orthorhombic Cd₆Pb₂Se₄TeS₃ (space group Fmm2) by PET-OMat-S (machine-learned potential) (remark: doubtful: the cell and its end members may not have kept one structure) -> ΔH_mix relative to PbCd₃Se₂Te₂ (Pmm2) and PbCd₃Se₂S₂ (Pmm2) 1.308 meV/atom